Simulation summary

half-Heusler BiPtDy | r²SCAN | electron occupation of the 5d subshell per dysprosium atom 2.1 | occupied Dy 5d band center relative to the Fermi level -3.01 eV | electron occupation of the 5d subshell per platinum atom 9.0 | occupied Pt 5d band center relative to the Fermi level -3.80 eV | electron occupation of the 6s subshell per bismuth atom 1.7 | occupied Bi 6s band center relative to the Fermi level -11.79 eV
InTlB2O6 (R-3), -3% equibiaxial strain in (11-20) | GGA-PBEsol | calculated electronic band gap 1.79 eV
Au2SrS4 (I41/a), temp. 600 K | r²SCAN | wavenumber below which vibrational modes carry 50% of the heat current 34 cm^-1 | wavenumber below which vibrational modes carry 90% of the heat current 69 cm^-1
Cu2Nb (I4/mmm) | GGA-PBEsol | single-crystal elastic constant C13 149.8 GPa | single-crystal elastic constant C33 219.3 GPa | single-crystal elastic constant C44 111.8 GPa | VRH Poisson's ratio 0.343 | aggregate compressional wave velocity VP 5.317 km s⁻¹ | vt (polycrystal) 2.601 km s⁻¹
AuPO4 (I-4) | GGA-PBEsol (remark: doubtful: two programs disagree under PBEsol) | heat of formation -1.33 eV per atom
AgCaI3 (C2/m) | r²SCAN | volumetric mass density 4.31 g/cm³ | formation energy with respect to competing phases 13 meV per atom | E_coh per atom 2.98 eV per atom
SrRa2Se3 (P-3m1), K-on-Ra substitution | r²SCAN+rVV10 with HSE06 band edges (remark: further charges may be stable) | zero-phonon line for electron capture in charge state 0 2.47 eV | relaxation energy E_rel (electron capture, initial charge 0) 0.47 eV | mean phonon energy ħω for electron capture at q = 0 16 meV | lower bound on the Huang–Rhys factor S for electron capture in charge state 0 30.0 | classical barrier for electron capture by multiphonon emission at a center of charge 0 2.13 eV | PL peak position for radiative electron capture by the 0 charge state 2.00 eV
NaAsS2 (C2/c) | N12 | lowest Γ-point phonon frequency excluding acoustic modes (imaginary reported as negative) 25.92 cm^-1 | average ε∞ 6.496 | mean long-wavelength refractive index 2.549
Fe2LaSiB (I4mm) | r²SCAN | heat of formation -0.30 eV per atom
MnSrCl4 (P2/m), parallel spin configuration | rev-vdW-DF2 | maximum spin magnetic moment on a single atom 4.444 μ_B
ZrScLa2Sb4 (P2/m) | r²SCAN+rVV10 | volume 29.4 Å^3/atom
Ba2Sn3O8 (C2/m) | PBE0 | optical dielectric constant 3.36 | lowest zone-center optical phonon frequency 97 cm^-1 | ω_max(Γ) with LO–TO splitting 645 cm^-1
InGa7O12 (P-1), Ga 2p core level, reference: gallium, in space group 64 | r²SCAN | binding energy with respect to the top of the valence band 1115.39 eV | core-level binding energy shift -1.01 eV | initial-state contribution to the core-level shift -3.20 eV | final-state contribution to the CLS 2.19 eV
AuAg2Ca2 (C2/m) | r²SCAN | maximum ρλ over the transport axes 23.3 ×10⁻¹⁶ Ω m²
Ga4Y (Imma) | r²SCAN | 450 nm reflectance 71 % | 550 nm reflectance 73 % | 633 nm reflectance 73 % | 650 nm reflectance 73 %
Al6SbAs5 (Cm) | r²SCAN | volume 24.8 Å^3/atom
Mo16AgAu (C2/m), on the lattice of Ta16AgAu | r²SCAN (remark: doubtful: the cells may differ in a second way, such as a distortion that only some of them made, so their differences needn't come from the stated change) | avg. NN distance rNN 2.687 Å
TaMnBa4O8 (Cmmm) | r²SCAN+U and HSE06 | highest polar longitudinal optical phonon frequency 635 cm^-1
half-Heusler ZrCoSb (F-43m) | HSE | calculated Eg (direct) 2.52 eV | calculated band gap in the presence of spin-orbit coupling 1.55 eV | calculated SOC-corrected minimum direct gap 2.41 eV
ordered MoTe1.5Se0.5 (P3m1), electron carriers | HSE06 + SOC | Seebeck coefficient S at room temperature and doping concentration 1e+18 cm⁻³ -503 uV/K | Seebeck coefficient S at room temperature and doping concentration 1e+19 cm⁻³ -310 uV/K | Seebeck coefficient S at room temperature and doping concentration 1e+20 cm⁻³ -158 uV/K | Seebeck coefficient S at room temperature and doping concentration 1e+21 cm⁻³ -61 uV/K
TiSiC2 (R3m) | SCAN+rVV10 | average electron effective mass 0.82 m_e
PdCu4Nd2O8 (P4/mmm) | r²SCAN | heat of formation -1.46 eV per atom
ZrTaWC3 (C2/m) | r²SCAN | heat of formation -0.53 eV per atom
silicon monosulfide (Cmc21) | r²SCAN+D3(BJ) | volume 22.1 Å^3/atom
HfZrTiNiPd3As4 (Pm) | r²SCAN | maximum ρλ over the transport axes 313 ×10⁻¹⁶ Ω m²
Y5SbTe4 (I4/mmm) | r²SCAN+rVV10 | volume 29.2 Å^3/atom
Ge–GaAsSb (6.25% Sb) heterointerface, pseudomorphic on Ge(110) | HSE06 + SOC (remark: this method failed a lab check: barrier for electrons) | conduction band lineup (second layer measured from the first layer) -0.032 eV
Cs2KCmCl6 (Fm-3m) | r²SCAN+rVV10 | electron density-of-states effective mass 19 m_e | effective density of states in the conduction band at room temperature 2.1e+21 per cm³ | CB1–CB2 separation within the CBM spin channel 0.15 eV | energy of the opposite-spin conduction band minimum above the CBM 0.93 eV | effective mass of a hole (m*h) 5.3 m_e | hole DOS effective mass 5.4 m_e
PtRhNiTi (Pmmm) | r²SCAN | elastic tensor component C44 171 GPa | elastic tensor component C55 151 GPa | elastic tensor component C66 152 GPa
In2AgSbTe2 (Cmc21), electron carriers | r²SCAN + SOC (remark: The undoped crystal's own electrons and holes change the coefficient by 10 μV/K or more up to 10¹⁸ per cm³ at 600 K and up to 10¹⁹ at 900 K, and the second set's often at heavier doping and lower temperature too. Those values hang on the gap, and on giving electrons and holes the same relaxation time. r2SCAN usually makes a gap too narrow. HSE06 gives these bands a gap of 0.35 eV) | Seebeck coefficient S at room temperature and doping concentration 1e+18 cm⁻³ -175 uV/K | Seebeck coefficient S at room temperature and doping concentration 1e+19 cm⁻³ -56 uV/K | Seebeck coefficient S at room temperature and doping concentration 1e+20 cm⁻³ -75 uV/K
PuB2C (R-3m) | GGA-PBEsol | volume 10.9 Å^3/atom
GaAsSb (37.5% Sb)–InAlAs (56.25% In) heterointerface, pseudomorphic on InP(001) | HSE06 + SOC | conduction band lineup (second layer measured from the first layer) 0.0556 eV | valence band lineup (first layer measured from the second layer) 0.601 eV | calculated bandgap of the first layer 0.637 eV | calculated bandgap of the second layer 1.29 eV